When the (110) surface plane of potarite (PdHg) in P4/mmm is calculated with r2SCAN, the adsorption energy of whole H2S in r2SCAN is -0.43 eV.